DFT results

ZnVO(PO₄) in C2/c | r2SCAN+U | hole effective mass along c 1.2 m_e
C₄H₄BrKN₂O₃ in P2₁/c | r2SCAN+rVV10 | effective hole mass along a direction tilted 12° from the c axis 22 m_e | hole eff. mass (12° from bc-plane normal) 22 m_e
C₁₄H₁₅Cl₂N₃Zn in P1̄ | r2SCAN+rVV10 | hole mass along an axis tilted 7° from [101] 1.8 m_e | m_h* (25° from b) 8.9 m_e | hole mass along an axis tilted 26° from [110] 13 m_e
MnP5O15 in P21/m | r2SCAN+U+rVV10 | effective hole mass along a direction 21° from the a axis 18 m_e | hole mass along an axis tilted 2° from [101] 32 m_e | hole mass along the b-axis 37 m_e
Nb₄Ir₅Sb₅ in I4̄ | DFT (r2SCAN) | hole effective mass m_h* in the (001) plane 1.3 m_e | hole effective mass along c 0.66 m_e
YPSe2S2 in P-1 | r2SCAN+rVV10 | hole effective mass at 3° from the normal to the ac plane 0.76 m_e | hole mass along an axis tilted 14° from [101] 2.3 m_e | hole mass along an axis tilted 18° from [101̄] 17 m_e
Ca5TeSe4 in I4/m | r2SCAN+rVV10 | hole effective mass m_h* in the (001) plane 0.69 m_e | hole effective mass along c 0.83 m_e
K₃Sr₂PtO₆ in C2/m | DFT (r2SCAN) | effective hole mass along a direction 6° from the a axis 2.2 m_e | valence-band hole effective mass at an angle of 6° to the reciprocal axis c* 14 m_e
Rb₂YBiTe₄ in P2/m | r2SCAN+rVV10 | hole mass along the b-axis 0.44 m_e | hole effective mass along the a axis 1.8 m_e | hole effective mass perpendicular to the ab plane 6.2 m_e
C₁₀H₆Br₄Cl₂CoN₂ in P4̄b2 | r2SCAN+rVV10 | hole effective mass along c 10 m_e
Tutton salt (NH₄)₂Be₂NiF₈·6H₂O | r2SCAN+U+rVV10 | hole effective mass along the a axis 6.8 m_e
CdGaAsS in R3m | DFT (r2SCAN) | hole effective mass m_h* in the (001) plane 0.31 m_e | hole effective mass along c 1.8 m_e
CdTcO₄Br in C2/m | DFT (r2SCAN) | hole mass along the b-axis 1.5 m_e | hole effective mass along the a axis 5.8 m_e
Li3SmY2Se6 in C2/m | DFT (r2SCAN) | hole effective mass perpendicular to the ab plane 0.35 m_e | hole mass along the b-axis 1.9 m_e | hole effective mass along the a axis 1.9 m_e
Na₂Nb₂MoS₆ in R32 | DFT (r2SCAN) | hole effective mass m_h* in the (001) plane 1.6 m_e | hole effective mass along c 0.70 m_e
MgHgSi₂P₄ in I4̄ | DFT (r2SCAN) | hole effective mass m_h* in the (001) plane 0.77 m_e | hole effective mass along c 0.91 m_e